Simulation summary

r²SCAN run on Sr2Pt3AgGa4 in P-4m2 finished: bare plasma frequency ω_pl = 4.32 eV, RMS Fermi velocity = 5.50 ×10⁵ m/s, ρλ = 15.0 ×10⁻¹⁶ Ω m², minimum unscreened plasma frequency = 3.16 eV, maximum plasma frequency = 4.80 eV, ρλ product along the best axis = 11.9 ×10⁻¹⁶ Ω m²
r2SCAN with HSE06 band edges run on inverse spinel magnesium orthostannate in Imma, Va_Mg, Wyckoff position 4c at (0.25, 0.25, 0.25), growth conditions giving the defect its lowest formation energy finished: ΔH_f (E_F = E_VBM + E_g/2) = 3.55 eV